When NaAgRuCl6 [P312, no. 149] is calculated with PBEsol, the volume of the conventional unit cell (Z = 1) is 213.1 Å³.
We ran PBE+U on RbVAs2O8 [R-3] and found that its volume of the conventional unit cell (hexagonal axes) is 598.7 Å³ and its number of atoms in the cell is 36.
We ran r²SCAN on RaBe2AsP [Cmcm, no. 63] and found that its volume of the conventional unit cell is 396.2 Å³ and its number of formula units Z is 4.
We ran vdW-DF-cx on CuGaS2 [R-3m, no. 166] and found that its volume of the conventional unit cell (hexagonal axes) is 235.3 Å³ and its number of atoms in the cell is 12.
We ran HSE06 on cubic CaSiO3 perovskite [Pm-3m, no. 221] and found that its volume of the conventional unit cell (Z = 1) is 45.40 Å³.
When Hf2InB2 [Cmmm, no. 65] is calculated with r²SCAN, the volume of the conventional unit cell is 148.4 Å³ and the number of atoms in the cell is 10.
When In4Al3GaN2As6 [Cm] is calculated with r²SCAN, the volume of the conventional unit cell (32 atoms) is 695.2 Å³.
When CoPd2CuSn4 [P3m1, no. 156] is calculated with r2SCAN+rVV10, the volume of the conventional unit cell (8 atoms) is 148.8 Å³.
When Hg3SO4 [C2/m] is calculated with r2SCAN+D4, the volume of the conventional unit cell is 595.8 Å³ and the number of atoms in the cell is 32.
When Th2MnN3 [C2/m, no. 12] is calculated with CHGNet 0.3.0 (machine-learned potential), the volume of the conventional unit cell (Z = 2) is 173.6 Å³.
We ran r2SCAN+D3(BJ) on Hf2ZrS2Te2Se2 [C2/m, no. 12] and found that its volume of the conventional unit cell is 473.5 Å³ and its number of atoms in the cell is 18.
When Ba3Au3In8 [Immm, no. 71] is calculated with r²SCAN, the volume of the conventional unit cell is 784.0 Å³, the number of atoms in the cell is 28 and the volume per atom is 28.00 Å³.
We ran PBE on V3Co4NiSi4 [Pm] and found that its volume of the conventional unit cell (12 atoms) is 143.1 Å³.
We ran PET-MAD-S 1.6 (machine-learned potential) on Zn4Se3S [P-43m] and found that its volume of the conventional unit cell is 175.4 Å³ and its number of atoms in the cell is 8.
We ran MACE-MPA-0 (machine-learned potential) on Hf2W3N5 [I4/mmm, no. 139] and found that its volume of the conventional unit cell (20 atoms) is 222.8 Å³ and its volume per atom is 11.14 Å³.
We ran r²SCAN on LaBe2Ge2 [I4/mmm, no. 139] and found that its volume of the conventional unit cell is 171.7 Å³ and its number of atoms in the cell is 10.
When Pb3CuRu4O14 [R-3m, no. 166] is calculated with r²SCAN, the volume of the conventional unit cell (hexagonal axes) is 796.0 Å³ and the number of formula units Z is 3.
When Rb2K2Cr2O5 [P21/c, no. 14] is calculated with PBE+U, the volume of the conventional unit cell (Z = 2) is 412.9 Å³.
When Sc2Re [R-3m] is calculated with r²SCAN, the volume of the conventional unit cell (hexagonal axes) is 550.8 Å³ and the number of atoms in the cell is 27.
When cubic VN is calculated with GFN1-xTB (tight binding), the volume of the conventional unit cell (Z = 4) is 66.42 Å³ and the volume per atom is 8.303 Å³.
When Hf2Zr5TiC4N4 [C2/m, no. 12] is calculated with PBEsol, the volume of the conventional unit cell is 379.7 Å³, the number of formula units Z is 2 and the volume per atom is 11.87 Å³.
When MoO2 [P31m, no. 157] is calculated with HSE06, the volume of the conventional unit cell (Z = 3) is 124.1 Å³ and the volume per atom is 13.79 Å³.
When Si2S3 [R-3m, no. 166] is calculated with SCAN+rVV10, the volume of the conventional unit cell (hexagonal axes, Z = 3) is 262.0 Å³.
When SrCoPd [P21/m, no. 11] is calculated with r²SCAN, the volume of the conventional unit cell (Z = 24) is 1603 Å³ and the volume per atom is 22.26 Å³.